Calculations on Ti4GeC2S (P-6m2, hexagonal) with DFT-r2SCAN yield an electric field gradient Vzz at S of 2.53 ×10²¹ V/m², a ηQ(S) of 0.00, an absolute value of eQV_zz/h at the sulfur nucleus of 4.24 MHz and a highest NQR transition frequency for S of 2.12 MHz.